Within r2SCAN meta-GGA, Mn6BGe2 (P-62m, #189) ([11-20] axis strained uniaxially by +1%) is found to have a magnetization M of 2.09 μ_B/atom.
the (100) C3H4KN7O surface (P2_1, #4) (half a layer of N termination above N, K, half a layer of N and N, from the bulk band edges) was studied in HSE06 hybrid DFT, where its E_vac − E_CBM equals 1.21 eV.